Formula & Space group & Method & Remark & Result \\
\hline
NaCaLaBr6 & P3 & PET-MAD-S 1.6 (machine-learned potential) & - & bulk modulus 36 GPa \\
LaPd$_{3}$(110)/tetragonal HfO$_{2}$(100) Schottky contact & - & r²SCAN+rVV10 with HSE06 band edges & this method failed a lab check: a barrier's change between two metals on one substrate & n-type SBH 2.40 eV; p-type SBH 3.90 eV \\
tetragonal Ca-Pt-Ga compound CaPt$_{3}$Ga$_{4}$ & P4/mmm & r2SCAN & - & real relative permittivity (n² − k²) at 633 nm -13; imaginary permittivity ε″ at 633 nm 8.7 \\
trigonal In$_{3}$PBi$_{2}$ & P3m1 & PET-MAD-S 1.6 (machine-learned potential) & - & bulk modulus 40 GPa \\